{"formula": "full-Heusler Ba2AuSb", "case": "conduction electrons", "xc": "r²SCAN + spin-orbit coupling", "remark": "The undoped crystal's own electrons and holes change the coefficient by 10 μV/K or more up to 10¹⁹ per cm³ at 900 K, and the second set's often at heavier doping and lower temperature too. Those values hang on the gap, and on giving electrons and holes the same relaxation time. r2SCAN usually makes a gap too narrow. HSE06 gives these bands a gap of 0.90 eV", "Seebeck coefficient at 300 K (doping 1e+18 per cm³) [μV/K]": -489, "Seebeck coefficient at 300 K (doping 1e+19 per cm³) [μV/K]": -294, "Seebeck coefficient at 300 K (doping 1e+20 per cm³) [μV/K]": -124, "Seebeck coefficient at 300 K (doping 1e+21 per cm³) [μV/K]": -40}
{"formula": "Mg2B24C", "sg": "P-4n2", "case": "electrons", "xc": "HSE06 + spin-orbit coupling", "Seebeck coefficient at 300 K (doping 1e+18 per cm³) [μV/K]": -448, "Seebeck coefficient at 300 K (doping 1e+19 per cm³) [μV/K]": -255, "Seebeck coefficient at 300 K (doping 1e+20 per cm³) [μV/K]": -100, "Seebeck coefficient at 300 K (doping 1e+21 per cm³) [μV/K]": -35}
{"formula": "KNaThF6", "sg": "P-3, #147", "case": "conduction electrons", "xc": "HSE06 + spin-orbit coupling", "Seebeck coefficient at 300 K (doping 1e+18 per cm³) [μV/K]": -492, "Seebeck coefficient at 300 K (doping 1e+19 per cm³) [μV/K]": -298, "Seebeck coefficient at 300 K (doping 1e+20 per cm³) [μV/K]": -136, "Seebeck coefficient at 300 K (doping 1e+21 per cm³) [μV/K]": -57}
{"formula": "chalcopyrite-type BeSiP2", "case": "mobile holes (h⁺)", "xc": "r²SCAN + spin-orbit coupling", "Seebeck coefficient at 300 K (doping 1e+18 per cm³) [μV/K]": 543, "Seebeck coefficient at 300 K (doping 1e+19 per cm³) [μV/K]": 348, "Seebeck coefficient at 300 K (doping 1e+20 per cm³) [μV/K]": 170, "Seebeck coefficient at 300 K (doping 1e+21 per cm³) [μV/K]": 47}
{"formula": "Se2S", "sg": "C2, #5", "case": "mobile holes (h⁺)", "xc": "r²SCAN + spin-orbit coupling", "Seebeck coefficient at 300 K (doping 1e+18 per cm³) [μV/K]": 610, "Seebeck coefficient at 300 K (doping 1e+19 per cm³) [μV/K]": 412, "Seebeck coefficient at 300 K (doping 1e+20 per cm³) [μV/K]": 218, "Seebeck coefficient at 300 K (doping 1e+21 per cm³) [μV/K]": 62}
{"formula": "tetragonal CaTiO3", "case": "mobile holes (h⁺)", "xc": "r²SCAN + spin-orbit coupling", "Seebeck coefficient at 300 K (doping 1e+18 per cm³) [μV/K]": 736, "Seebeck coefficient at 300 K (doping 1e+19 per cm³) [μV/K]": 538, "Seebeck coefficient at 300 K (doping 1e+20 per cm³) [μV/K]": 341, "Seebeck coefficient at 300 K (doping 1e+21 per cm³) [μV/K]": 154}
{"formula": "hexagonal diamond Si", "sg": "P63/mmc", "case": "electrons", "xc": "r²SCAN + spin-orbit coupling", "remark": "The undoped crystal's own electrons and holes change the coefficient by 10 μV/K or more up to 10¹⁸ per cm³ at 600 K and up to 10¹⁹ at 900 K, and the second set's often at heavier doping and lower temperature too. Those values hang on the gap, and on giving electrons and holes the same relaxation time. r2SCAN usually makes a gap too narrow. HSE06 gives these bands a gap of 0.95 eV", "Seebeck coefficient at 300 K (doping 1e+18 per cm³) [μV/K]": -502, "Seebeck coefficient at 300 K (doping 1e+19 per cm³) [μV/K]": -306, "Seebeck coefficient at 300 K (doping 1e+20 per cm³) [μV/K]": -132, "Seebeck coefficient at 300 K (doping 1e+21 per cm³) [μV/K]": -55}
{"formula": "Bi3CuS5", "sg": "C2/m, #12", "case": "conduction electrons", "xc": "r²SCAN + spin-orbit coupling", "remark": "The undoped crystal's own electrons and holes change the coefficient by 10 μV/K or more up to 10¹⁹ per cm³ at 300 K, up to 10²⁰ at 600 K and up to 10²⁰ at 900 K, and the second set's often at heavier doping and lower temperature too. Those values hang on the gap, and on giving electrons and holes the same relaxation time. r2SCAN usually makes a gap too narrow. HSE06 gives these bands a gap of 0.38 eV", "Seebeck coefficient at 300 K (doping 1e+18 per cm³) [μV/K]": -74, "Seebeck coefficient at 300 K (doping 1e+19 per cm³) [μV/K]": -169, "Seebeck coefficient at 300 K (doping 1e+20 per cm³) [μV/K]": -86, "Seebeck coefficient at 300 K (doping 1e+21 per cm³) [μV/K]": -20}
{"formula": "MgTa2N4", "sg": "Cmcm", "case": "holes", "xc": "r²SCAN + spin-orbit coupling", "remark": "The undoped crystal's own electrons and holes change the coefficient by 10 μV/K or more up to 10¹⁸ per cm³ at 900 K, and the second set's often at heavier doping and lower temperature too. Those values hang on the gap, and on giving electrons and holes the same relaxation time. r2SCAN usually makes a gap too narrow. HSE06 gives these bands a gap of 1.29 eV", "Seebeck coefficient at 300 K (doping 1e+18 per cm³) [μV/K]": 392, "Seebeck coefficient at 300 K (doping 1e+19 per cm³) [μV/K]": 204, "Seebeck coefficient at 300 K (doping 1e+20 per cm³) [μV/K]": 72, "Seebeck coefficient at 300 K (doping 1e+21 per cm³) [μV/K]": 64}
{"formula": "BaTi(AsO4)2", "sg": "C2/m, #12", "case": "conduction electrons", "xc": "r²SCAN + spin-orbit coupling", "Seebeck coefficient at 300 K (doping 1e+18 per cm³) [μV/K]": -602, "Seebeck coefficient at 300 K (doping 1e+19 per cm³) [μV/K]": -404, "Seebeck coefficient at 300 K (doping 1e+20 per cm³) [μV/K]": -207, "Seebeck coefficient at 300 K (doping 1e+21 per cm³) [μV/K]": -43}
{"formula": "CsAuCl4", "sg": "C2/c, #15", "case": "conduction electrons", "xc": "HSE06 + spin-orbit coupling", "Seebeck coefficient at 300 K (doping 1e+18 per cm³) [μV/K]": -689, "Seebeck coefficient at 300 K (doping 1e+19 per cm³) [μV/K]": -491, "Seebeck coefficient at 300 K (doping 1e+20 per cm³) [μV/K]": -293, "Seebeck coefficient at 300 K (doping 1e+21 per cm³) [μV/K]": -98}
{"formula": "Cu2In2Te3S", "sg": "C2, #5", "case": "conduction electrons", "xc": "r²SCAN + spin-orbit coupling", "remark": "The undoped crystal's own electrons and holes change the coefficient by 10 μV/K or more up to 10¹⁸ per cm³ at 600 K and up to 10¹⁹ at 900 K, and the second set's often at heavier doping and lower temperature too. Those values hang on the gap, and on giving electrons and holes the same relaxation time. r2SCAN usually makes a gap too narrow. HSE06 gives these bands a gap of 0.85 eV", "Seebeck coefficient at 300 K (doping 1e+18 per cm³) [μV/K]": -171, "Seebeck coefficient at 300 K (doping 1e+19 per cm³) [μV/K]": -59, "Seebeck coefficient at 300 K (doping 1e+20 per cm³) [μV/K]": -55}
{"formula": "Ba2PbUO6", "sg": "Fm-3m, #225", "case": "mobile holes (h⁺)", "xc": "HSE06 + spin-orbit coupling", "Seebeck coefficient at 300 K (doping 1e+18 per cm³) [μV/K]": 709, "Seebeck coefficient at 300 K (doping 1e+19 per cm³) [μV/K]": 511, "Seebeck coefficient at 300 K (doping 1e+20 per cm³) [μV/K]": 315, "Seebeck coefficient at 300 K (doping 1e+21 per cm³) [μV/K]": 139}
{"formula": "Mg3ZnO4", "sg": "Cmmm, #65", "case": "conduction electrons", "xc": "HSE06 + spin-orbit coupling", "Seebeck coefficient at 300 K (doping 1e+18 per cm³) [μV/K]": -349, "Seebeck coefficient at 300 K (doping 1e+19 per cm³) [μV/K]": -165, "Seebeck coefficient at 300 K (doping 1e+20 per cm³) [μV/K]": -46}
{"formula": "Sr2Hf7O16", "sg": "R-3", "case": "holes", "xc": "HSE06 + spin-orbit coupling", "Seebeck coefficient at 300 K (doping 1e+18 per cm³) [μV/K]": 660, "Seebeck coefficient at 300 K (doping 1e+19 per cm³) [μV/K]": 462, "Seebeck coefficient at 300 K (doping 1e+20 per cm³) [μV/K]": 266, "Seebeck coefficient at 300 K (doping 1e+21 per cm³) [μV/K]": 83}
{"formula": "ZnIn2GeN4", "sg": "I-42m, #121", "case": "conduction electrons", "xc": "r²SCAN + spin-orbit coupling", "remark": "The undoped crystal's own electrons and holes change the coefficient by 10 μV/K or more up to 10¹⁸ per cm³ at 900 K, and the second set's often at heavier doping and lower temperature too. Those values hang on the gap, and on giving electrons and holes the same relaxation time. r2SCAN usually makes a gap too narrow. HSE06 gives these bands a gap of 1.54 eV", "Seebeck coefficient at 300 K (doping 1e+18 per cm³) [μV/K]": -201, "Seebeck coefficient at 300 K (doping 1e+19 per cm³) [μV/K]": -67}
{"formula": "CsAgBr2", "sg": "Cmcm, #63", "case": "mobile holes (h⁺)", "xc": "r²SCAN + spin-orbit coupling", "Seebeck coefficient at 300 K (doping 1e+18 per cm³) [μV/K]": 664, "Seebeck coefficient at 300 K (doping 1e+19 per cm³) [μV/K]": 466, "Seebeck coefficient at 300 K (doping 1e+20 per cm³) [μV/K]": 267, "Seebeck coefficient at 300 K (doping 1e+21 per cm³) [μV/K]": 79}
{"formula": "NiRhAs", "sg": "P4/nmm", "case": "holes", "xc": "r²SCAN + spin-orbit coupling", "remark": "The undoped crystal's own electrons and holes change the coefficient by 10 μV/K or more up to 10²¹ per cm³ at 300 K, up to 10²¹ at 600 K and up to 10²¹ at 900 K, and the second set's often at heavier doping and lower temperature too. Those values, of which some even have their sign reversed, hang on the overlap, and on giving electrons and holes the same relaxation time. r2SCAN can close a real gap. HSE06 gives these bands no gap", "Seebeck coefficient at 300 K (doping 1e+18 per cm³) [μV/K]": -5, "Seebeck coefficient at 300 K (doping 1e+19 per cm³) [μV/K]": -5, "Seebeck coefficient at 300 K (doping 1e+20 per cm³) [μV/K]": -5, "Seebeck coefficient at 300 K (doping 1e+21 per cm³) [μV/K]": -6}
{"formula": "As2SeS2", "sg": "R-3m, #166", "case": "mobile holes (h⁺)", "xc": "r²SCAN + spin-orbit coupling", "remark": "The undoped crystal's own electrons and holes change the coefficient by 10 μV/K or more up to 10¹⁹ per cm³ at 900 K, and the second set's often at heavier doping and lower temperature too. Those values hang on the gap, and on giving electrons and holes the same relaxation time. r2SCAN usually makes a gap too narrow. HSE06 gives these bands a gap of 1.16 eV", "Seebeck coefficient at 300 K (doping 1e+18 per cm³) [μV/K]": 601, "Seebeck coefficient at 300 K (doping 1e+19 per cm³) [μV/K]": 403, "Seebeck coefficient at 300 K (doping 1e+20 per cm³) [μV/K]": 214, "Seebeck coefficient at 300 K (doping 1e+21 per cm³) [μV/K]": 82}
{"formula": "Ruddlesden-Popper Sr2SnO4", "sg": "I4/mmm, #139", "case": "conduction electrons", "xc": "HSE06 + spin-orbit coupling", "Seebeck coefficient at 300 K (doping 1e+18 per cm³) [μV/K]": -360, "Seebeck coefficient at 300 K (doping 1e+19 per cm³) [μV/K]": -174, "Seebeck coefficient at 300 K (doping 1e+20 per cm³) [μV/K]": -50}
{"formula": "Mg5TeSe4", "sg": "I-4m2, #119", "case": "conduction electrons", "xc": "r²SCAN + spin-orbit coupling", "Seebeck coefficient at 300 K (doping 1e+18 per cm³) [μV/K]": -306, "Seebeck coefficient at 300 K (doping 1e+19 per cm³) [μV/K]": -130, "Seebeck coefficient at 300 K (doping 1e+20 per cm³) [μV/K]": -33}
{"formula": "AuTe2Cl", "sg": "Cmcm, #63", "case": "mobile holes (h⁺)", "xc": "HSE06 + spin-orbit coupling", "Seebeck coefficient at 300 K (doping 1e+20 per cm³) [μV/K]": 22}
{"formula": "NaBeSb", "sg": "P6_3/mmc, #194", "case": "mobile holes (h⁺)", "xc": "r²SCAN + spin-orbit coupling", "remark": "The undoped crystal's own electrons and holes change the coefficient by 10 μV/K or more up to 10¹⁸ per cm³ at 900 K, and the second set's often at heavier doping and lower temperature too. Those values hang on the gap, and on giving electrons and holes the same relaxation time. r2SCAN usually makes a gap too narrow. HSE06 gives these bands a gap of 1.27 eV", "Seebeck coefficient at 300 K (doping 1e+18 per cm³) [μV/K]": 417, "Seebeck coefficient at 300 K (doping 1e+19 per cm³) [μV/K]": 227, "Seebeck coefficient at 300 K (doping 1e+20 per cm³) [μV/K]": 85, "Seebeck coefficient at 300 K (doping 1e+21 per cm³) [μV/K]": 28}
{"formula": "CsNb(PO4)2", "sg": "C2/m, #12", "case": "conduction electrons", "xc": "r²SCAN + spin-orbit coupling", "Seebeck coefficient at 300 K (doping 1e+18 per cm³) [μV/K]": -604, "Seebeck coefficient at 300 K (doping 1e+19 per cm³) [μV/K]": -407, "Seebeck coefficient at 300 K (doping 1e+20 per cm³) [μV/K]": -217, "Seebeck coefficient at 300 K (doping 1e+21 per cm³) [μV/K]": -86}